Computed values

We ran r2SCAN+SOC on monoclinic LaSn [P2₁/m] and found that its cell volume is 129.0 Å³ and its number of formula units Z is 2. We ran DFT (r2SCAN) on Sm₂Pt₂O₇ pyrochlore and found that its cell volume is 1105 Å³ and its number of formula units Z is 8. When monoclinic Pt(HF₂)F₄ [C2/m] is calculated with r2SCAN+rVV10, the cell volume (Z = 2) is 191.8 Å³. When tetragonal Mg₂MnN₂ [I4/mmm] is calculated with r2SCAN+rVV10, the cell volume (Z = 2) is 162.1 Å³. We ran CHGNet 0.3.0 (machine-learned potential) on orthorhombic perovskite KNbO₃ and found that its cell volume is 137.1 Å³, its number of formula units Z is 2 and its volume per atom is 13.71 Å³. We ran r2SCAN+rVV10 on trigonal Na₃InCl₆ [P3̄1c] and found that its cell volume (Z = 2) is 493.6 Å³. We ran DFT (r2SCAN) on Ba2PtO2F2 [I4/mmm] and found that its cell volume (14 atoms) is 243.4 Å³. When rhombohedral BeZn₃S₂Se₂ [R3m] is calculated with hybrid DFT (HSE06), the cell volume (hexagonal axes, Z = 3) is 480.3 Å³. We ran r2SCAN+rVV10 on CdZnP2S6 [R3] and found that its cell volume (hexagonal axes, 30 atoms) is 623.1 Å³. When HfTi2TaN4 [P2/m] is calculated with PET-OMat-S (machine-learned potential), the cell volume is 83.63 Å³ and the number of formula units Z is 1. We ran PET-OMat-S (machine-learned potential) on orthorhombic Nb₂W₄Ta [Fmm2] and found that its cell volume is 475.4 Å³ and its number of formula units Z is 4. When VO(AsO4) [P4/n] is calculated with r2SCAN+U+rVV10, the cell volume is 163.9 Å³ and the number of formula units Z is 2. We ran DFT (PBEsol) on orthorhombic La₂Mg₃Cd₅ [Amm2] and found that its cell volume is 502.8 Å³ and its number of formula units Z is 2. We ran DFT (PBEsol) on orthorhombic IrGaS [Pmn2₁] and found that its cell volume is 95.53 Å³ and its number of atoms in the cell is 6. When cubic ReNiSn [F4̄3m] is calculated with PET-OMat-S (machine-learned potential), the cell volume (12 atoms) is 207.3 Å³. When monoclinic Ta₄CN [C2/m] is calculated with DFT (PBEsol), the cell volume is 160.8 Å³ and the number of atoms in the cell is 12. We ran PBE+D3(BJ) on hexagonal MoSeTe [P6₃mc] and found that its cell volume is 130.2 Å³ and its number of formula units Z is 2. When BaCaHf2O6 [Fm-3m] is calculated with PET-OMat-S (machine-learned potential), the cell volume is 572.9 Å³ and the number of formula units Z is 4. We ran r2SCAN+U on Na₂NiFeF₇ weberite and found that its cell volume is 550.9 Å³ and its number of formula units Z is 4. We ran PET-OMat-S (machine-learned potential) on trigonal Cd₂MgSTe₂ [P3m1] and found that its cell volume is 193.0 Å³ and its number of formula units Z is 1. We ran DFT (r2SCAN) on tetragonal Ta₄Fe₂NiPdSn₄ [I4̄] and found that its cell volume (24 atoms) is 433.8 Å³. We ran DFT (PBEsol) on trigonal B₃As₂Sb [P3m1] and found that its cell volume is 90.39 Å³ and its number of formula units Z is 1. When orthorhombic La₃Cu₂ [Fmmm] is calculated with MACE-MPA-0 (machine-learned potential), the cell volume (20 atoms) is 536.5 Å³. When cubic CrMn₂Si [Fm3̄m] is calculated with SevenNet-l3i5 (machine-learned potential), the cell volume (Z = 4) is 175.6 Å³.